crystal  space group  theory  result
InRuF<sub>6</sub>  R-3  DFT (r2SCAN)  rate of change of the band gap with pressure -24.5 meV/GPa; calculated bandgap volume deformation potential α<sub>V</sub> 0.77 eV; calculated a<sub>V</sub> (lowest direct gap) 0.51 eV; volume scaling exponent of the magnetic moment 0.11; bulk modulus of elasticity 31.4 GPa
Sr<sub>6</sub>YGa(BO<sub>3</sub>)<sub>6</sub>  R-3  DFT (r2SCAN)  rate of change of the band gap with pressure 82.2 meV/GPa; calculated bandgap volume deformation potential α<sub>V</sub> -7.35 eV; calculated a<sub>V</sub> (lowest direct gap) -7.63 eV; bulk modulus of elasticity 89.3 GPa